DFT results

Formula & Space group & Case & Functional & Remark & Result \\
\hline
BaSnZr2O6 & Amm2 & - & DFT-LDA & - & calculated band gap 3.08 eV \\
WSr3S6 & #12 & - & r2SCAN meta-GGA & - & formation energy -1.52 eV per atom \\
sulfur mononitride (NS) & #14 & at 6 GPa & rev-vdW-DF2 & - & volume 13.7 Å³ per atom \\
CaBaN & #160 & - & r²SCAN+rVV10 & - & width of hyperbolic range 0.53 eV; mean interband ε2 from 800 to 2500 nm 1.7 \\
SrCuSF & P4/nmm & S vacancy & HSE06 hybrid DFT & - & transition level above valence band (+2/+1) 0.57 eV; transition level below conduction band (+2/+1) 2.30 eV; transition level above valence band (+1/0) 0.57 eV; transition level below conduction band (+1/0) 2.30 eV; transition level above valence band (0/-1) 2.81 eV; transition level below conduction band (0/-1) 0.06 eV \\
CuLaC2 & #38 & - & GGA-PBEsol & - & magnetic moment 0.00 μB per atom \\
Mo6As5P & #189 & - & PET-OMat-S (machine-learned potential) & - & shear modulus (Hill average) 113.8 GPa; Young's modulus (Hill average) 283.4 GPa; highest zone-centre vibration of the computed cell 356.9 cm⁻¹; energy of mixing from MoP and MoAs in the P-6m2 structure 4.658 meV/atom; Poisson's ratio (Hill average) 0.245; longitudinal speed of sound in a polycrystal 6.297 km/s \\
CaSr5O6 & #12 & - & r2SCAN meta-GGA & - & mean phonon frequency (Sr) 148 cm-1; mean phonon frequency (Ca) 205 cm-1; mean phonon frequency (O) 306 cm-1 \\
Pt3Y8PTe4 & #166 & - & r²SCAN+rVV10 & - & unscreened plasma energy of free electrons 2.10 eV; least unscreened plasma energy over polarisations 1.77 eV; lowest plasmon 14.68 eV; sunlight absorbed by an opaque piece 60 %; daylight through a 10 nm film 59 %; width of hyperbolic range 0.00 eV \\
Au2ZnAl2 & Pmmn & (100) surface, 10.7 Å film & r²SCAN+rVV10+SOC & doubtful: it includes the strain energy of another functional's geometry & surface energy 1.34 J/m² \\
Mg2(BO3)F & Pnma & F vacancy & DD-RSH-CAM & further charges may be stable & transition level above valence band (+1/0) 6.20 eV; transition level below conduction band (+1/0) 3.07 eV; transition level above valence band (0/-1) 7.05 eV; transition level below conduction band (0/-1) 2.22 eV \\
NaCu2AsS4 & I-42m & - & HSE06 hybrid DFT & - & calculated least direct gap 2.00 eV; calculated band gap with spin-orbit coupling 1.96 eV \\